Calculated properties

Crystal & Space group & System & Functional & Result \\
\hline
Sr3Y3MgSe8 & R-3m & - & r2SCAN+rVV10 & mean atomic volume 27.7 Å³/atom \\
La2MnIr2 & Immm & - & DFT (r2SCAN) & largest on-site spin moment (sphere-integrated) 3.80 μB \\
AlPtTa (110) & F-43m, No. 216 & outermost layer AlPtTa, subsurface AlPtTa & DFT (r2SCAN) & outward relaxation of surface Ta atoms relative to the slab center -0.02 Å; outward relaxation of surface Pt atoms relative to the slab center -0.14 Å; outward relaxation of surface Al atoms relative to the slab center -0.08 Å \\
Mn$_{2}$Cu$_{2}$O$_{7}$ & Fdd2, No. 43 & - & r2SCAN+U & electron effective mass m* 2.10 m₀ \\
hexagonal lanthanum sesquioxide & - & silicon-vacancy pair (Si$_\text{La}$–V$_\text{O}$) & DFT (r2SCAN) & binding energy E$_{b}$ (Si$_\text{La}^{•}$ + V$_\text{O}^{••}$ → (Si$_\text{La}$–V$_\text{O}$)$^{•••}$, energy released on pairing) 0.33 eV; binding energy E$_{b}$ (Si$_\text{La}^{•}$ + V$_\text{O}^{•}$ → (Si$_\text{La}$–V$_\text{O}$)$^{••}$, energy released on pairing) 0.29 eV; binding energy E$_{b}$ (Si$_\text{La}^{•}$ + V$_\text{O}^{×}$ → (Si$_\text{La}$–V$_\text{O}$)$^{•}$, energy released on pairing) 0.51 eV; binding energy E$_{b}$ (Si$_\text{La}$′ + V$_\text{O}^{×}$ → (Si$_\text{La}$–V$_\text{O}$)′, energy released on pairing) 0.54 eV \\
ZrSiC2 & P63mc & -0.75% biaxial strain in the (0001) plane & hybrid DFT (HSE06) & out-of-plane strain ε$_{⊥}$ for the (0001) orientation 0.382 % \\
titanium triselenide (TiSe$_{3}$) & Cmcm, No. 63 & - & GFN1-xTB (tight binding) & mean atomic volume 18.6 Å³/atom \\
Pd$_{3}$Te$_{2}$Se$_{2}$ & C2/m, No. 12 & - & DFT (r2SCAN) & N(E$_{F}$) 0.46 per eV per atom \\
PdNbTi$_{3}$ & C2/m, No. 12 & - & DFT (r2SCAN) & E$_{form}$ -0.20 eV atom⁻¹ \\
Ga$_{3}$Pt$_{5}$ & Cmmm, No. 65 & - & DFT (r2SCAN) & Pt 5d projected DOS at the Fermi level (states/eV per Pt atom) 0.29; Ga 4s projected DOS at the Fermi level (states/eV per Ga atom) 0.040; Ga 4p projected DOS at the Fermi level (states/eV per Ga atom) 0.23 \\
C$_{5}$H$_{2}$S$_{4}$ & P2$_{1}$2$_{1}$2$_{1}$, No. 19 & - & DFT (r2SCAN) & r2SCAN band gap without spin-orbit coupling 1.86 eV \\
ZnZr$_{6}$N & P-1, No. 2 & - & DFT (r2SCAN) & abs. cross section per particle volume (small sphere in water, 400–700 nm) 14 μm²/μm³; abs. cross section per particle volume (small sphere in water, 700–1350 nm) 4.7 μm²/μm³ \\